Computed values

Formula & Symmetry & Theory & Result \\
\hline
YW$_{2}$VO$_{8}$ & P2/c & PBE+U & unit cell volume 298.8 Å³; number of formula units Z 2; volume per atom 12.45 Å³ \\
RhAgAuZn$_{3}$ & I4/mmm & DFT-PBEsol & conventional cell volume (24 atoms) 348.3 Å³ \\
rock salt copper(I) chloride & - & GFN1-xTB (tight binding) & volume of the conventional unit cell (Z = 4) 133.8 Å³ \\
Sc$_{3}$O$_{3}$Se & R$\bar{3}$ & DFT-r2SCAN & volume of the unit cell (hexagonal axes) 626.2 Å³; number of atoms in the cell 42 \\
Ag$_{2}$MnCl$_{4}$ & I$\bar{4}$ & DFT-PBEsol & unit cell volume (14 atoms) 354.6 Å³ \\
HfTiPt$_{2}$Cu$_{2}$In$_{2}$ & I$\bar{4}$ & MACE-MPA-0 (machine-learned potential) & unit-cell volume (32 atoms) 560.7 Å³ \\
C$_{13}$H$_{13}$N$_{3}$O$_{4}$ & P2$_{1}$ & r²SCAN+rVV10 & volume of the conventional unit cell 594.7 Å³; number of atoms in the cell 66 \\
Sb$_{2}$Ga$_{3}$N$_{3}$As$_{2}$ & R3m & rev-vdW-DF2 & unit cell volume (hexagonal axes) 508.6 Å³; number of atoms in the cell 30; volume per atom 16.95 Å³ \\